DFT results

Pd13Sn2 (P-1); r²SCAN; formation energy -0.3 eV per atom
CdHg2ZnTe4 (R3m); PBEsol; formation energy -0.3 eV per atom
Be8HfZr3 (Fmmm); HSE06 (remark: doubtful: it includes the strain energy of another functional's geometry); formation energy -0.2 eV per atom
InAlO3 (R-3); r²SCAN; formation energy -2.5 eV per atom